Mg4Sb2O9 (P-3c1) (at 600 K) was studied in r²SCAN, where its median free path of the heat carriers equals 29 nm, its median heat-carrier speed equals 4.1 km s⁻¹ and its median lifetime of the phonons responsible for heat conduction equals 6.5 ps.
Within PBEsol, Cu2HgSiSeS2Te (Cm) (+3% uniaxial strain along [001]) is found to have a theoretical VBM–CBM gap of 0.26 eV.
Within r2SCAN+U, K4CuV5O15Cl (P4) is found to have a ΘCW of -0.34 K.
Si3O6I (C2/m) (gap: G0W0, wavelength: 589, thickness: 500) was studied in an independent-particle absorption spectrum (r2SCAN, shifted to G0W0's gap), where its theoretical absorption onset relative to the band gap equals 0.10 eV, its refractive index at 589 nm equals 1.48 and its double refraction for 589 nm light equals 0.096.
Within r²SCAN, TiVFe2 (Fm-3m) is found to have an ε2 at 3 eV excluding the intraband (Drude) term of 17 and an ε2 at 5 eV excluding the intraband (Drude) term of 9.3.
Sr4Ag3In (Pmm2) was studied in r²SCAN, where its electric field gradient (EFG) Vzz at indium nuclei equals 9.02 ×10²¹ V/m², its EFG asymmetry parameter η at the In site equals 0.24, its modulus of the indium nuclear quadrupole coupling e²Qq/h equals 168 MHz and its frequency of the uppermost In NQR line equals 27.9 MHz.
YSnF7 (P2_1/c) was studied in r²SCAN, where its B equals 51.3 GPa.
Within r²SCAN, Sc7RhCl12 (R-3) is found to have a number of 3d electrons per scandium atom in filled states of 1.6, an EF-referenced center of mass of the occupied Sc 3d partial DOS of -3.07 eV, a number of 4d electrons per rhodium atom in filled states of 8.2, an EF-referenced center of mass of the occupied Rh 4d partial DOS of -3.40 eV, a number of 3p electrons per chlorine atom in filled states of 5.5 and an EF-referenced center of mass of the occupied Cl 3p partial DOS of -5.93 eV.
a (110)-oriented MgZn2S3 surface (Cmc2_1) (terminated by MgZnS2 over MgZnS2, from the bulk band edges) was studied in HSE06, where its valence band maximum below the vacuum level equals 6.80 eV.
Within r2SCAN+U, Rb2Nb6VCl18 (R-3) is found to have a fully spin-polarised energy range at the top of the valence band of 0.01 eV and a CBM offset between the two spin channels of 0.00 eV.
CaMgAu (Pnma) was studied in r²SCAN, where its Ca 3d projected DOS at the Fermi level (states/eV per Ca atom) equals 0.48 and its Au 5d projected DOS at the Fermi level (states/eV per Au atom) equals 0.038.
Within r2SCAN+SOC, Pt5InGe (P4/mmm) is found to have a V/N of 16.3 Å3/atom.
Sb_Si in TiFeRuSi (F-43m) was studied in r2SCAN with HSE06 band edges, where its trap level Et − Ev (+/0) equals 1.37 eV and its trap depth Ec − Et (+/0) equals 0.00 eV.
Hf2TiFe6Sn3 (Immm) was studied in r²SCAN, where its ΔHf equals -0.04 eV atom⁻¹.
Nb_i in sulvanite Cu3NbTe4 (P-43m) (in the growth that favours it most) was studied in r2SCAN+rVV10 with HSE06 band edges, where its energy of formation for net charge +3 with the electron chemical potential at the VBM equals 1.02 eV, its energy of formation for net charge +2 with the electron chemical potential at the VBM equals 1.00 eV, its energy of formation for net charge +1 with the electron chemical potential at the VBM equals 1.35 eV, its energy of formation for net charge 0 with the electron chemical potential at the VBM equals 2.38 eV and its energy of formation for net charge -1 with the electron chemical potential at the VBM equals 3.71 eV.
MgAgGa (I4mm) was studied in r²SCAN, where its mean net atomic charge of Mg from Bader analysis equals 1.56 e, its mean net atomic charge of Ag from Bader analysis equals -0.91 e and its mean net atomic charge of Ga from Bader analysis equals -0.65 e.